DFT results

Calculations on AlGa3N4 (Pm) with GFN1-xTB (tight binding) yield a cell volume V of 102.4 Å³ and a number of formula units Z of 1.
Calculations on Al₂Co₂Ge (P3̄m1) with HSE12 yield a cell volume V of 64.57 Å³ and a number of atoms in the cell of 5.